DFT results

| Crystal | Symmetry | Functional | Remark | Result |
|---|---|---|---|---|
| La2SnO | P4/nmm | Boltzmann equation in r2SCAN | without scattering by electrons; metallic, and in good metals electrons carry most of the heat; the lattice part leaves out scattering by electrons, so may be too high | anisotropy factor κ_lat(max)/κ_lat(min) at T = 300 K from the BTE with the r2SCAN meta-GGA 2.46; lowest directional κL at 300 K (r2SCAN, phonon BTE) 3.28 W m-1 K-1; r2SCAN direction-averaged lattice thermal conductivity κL at 300 K 6.47 W m-1 K-1 |
| Sr2Sc2Sn2O | I4/mmm | Boltzmann equation in r2SCAN | without scattering by electrons; metallic, and in good metals electrons carry most of the heat; the lattice part leaves out scattering by electrons, so may be too high | anisotropy factor κ_lat(max)/κ_lat(min) at T = 300 K from the BTE with the r2SCAN meta-GGA 3.24; κ_lat along the lowest-conductivity axis (T = 300 K, r²SCAN) 1.87 W m-1 K-1; average κL at 300 K (BTE, r2SCAN) 4.67 W m-1 K-1 |
| hexagonal gadolinium indate | - | Boltzmann equation in r2SCAN | without scattering by spins | anisotropy factor κ_lat(max)/κ_lat(min) at T = 300 K from the BTE with the r2SCAN meta-GGA 1.14; lowest directional κL at 300 K (r2SCAN, phonon BTE) 11.65 W m-1 K-1; average κL at 300 K (BTE, r2SCAN) 12.18 W m-1 K-1; r²SCAN κl,avg at T = 300 K and grain size d = 20 nm 3.08 W m-1 K-1 |